Computed values

crystal, space group, functional, remark, result, measured
hexagonal Pu₂H₃Se, P6₃/mmc, HSE, -, calculated lowest direct bandgap 0.88 eV, -
orthorhombic CsRbCuF₄, Cmcm, HSE, -, calculated lowest direct bandgap 3.72 eV, -
monoclinic K₃SmTb₂Te₆, C2/m, HSE, 4f levels left out, "calculated lowest direct bandgap 2.54 eV; calculated band gap with SOC 1.58 eV; calculated direct gap Eg,dir with spin-orbit coupling included 2.41 eV", -
triclinic C₈H₉BrOS, P1̄, HSE, -, calculated lowest direct bandgap 4.41 eV; calculated band gap with SOC 4.29 eV, -
K2VAs2, Ibam, HSE, -, calculated lowest direct bandgap 0.87 eV, -
famatinite (Cu₃SbS₄), -, r2SCAN0, -, calculated lowest direct bandgap 1.74 eV; mass per unit volume 4.72 g/cm3; formation energy with respect to competing phases -45 meV per atom, "band gap 0.74 eV (famatinite, 298 K), density 4.687 g/cm³ (famatinite, 299 K, X-ray density)"
KLiCd3O4, Cm, HSE, -, calculated lowest direct bandgap 2.04 eV; calculated band gap with SOC 2.04 eV, -
triclinic Zr₃TiO₈, P1, r2SCANh, -, calculated lowest direct bandgap 4.65 eV; calculated band gap with SOC 4.65 eV; mass per unit volume 5.47 g/cm3; formation energy with respect to competing phases 23 meV per atom, -